DFT results

Compound & Symmetry & Theory & Result \\
\hline
Ag-Zn-Ga compound Ag₃Zn₃Ga₂ & C2/m & r²SCAN & bare intraband plasma frequency ħω_p 7.76 eV; lowest unscreened intraband plasma energy over electric-field directions 7.41 eV; lowest plasmon energy 11.59 eV; −ε′/ε″ (633 nm) 1.1; solar-weighted absorptance of an optically thick sample 20 %; luminous transmittance T_lum for a 10 nm thin film 18 % \\
Pb2CdI6 & P-31m & HSE06+D3 & minimum optical phonon frequency ω_min at the Γ point (imaginary modes negative) 16.91 1/cm \\
barium gallium antimonide (Ba₂GaSb₂) & C2/m & r2SCAN+rVV10 & number of 5p electrons per barium atom in filled states 6.0; band center ε_5p − EF of occupied Ba states -13.88 eV; number of 4s electrons per gallium atom in filled states 1.3; band center ε_4s − EF of occupied Ga states -6.72 eV; number of 4p electrons per gallium atom in filled states 2.4; number of 5s electrons per antimony atom in filled states 1.7 \\
Fm-3m KF(100) on P21/m PbTi3O7(100) & - & r2SCAN+rVV10 & ideal work of separation 0.764 J/m^2; minimum interfacial distance 2.01 Å; potential step due to the interface dipole -1.39 eV \\